{"compound": "Pd8Zr3Hf", "space_group": "Immm, orthorhombic", "method": "DFT-PBEsol", "cell volume V [Å³]": 400.3, "number of formula units Z": 2, "volume per atom [Å³]": 16.68}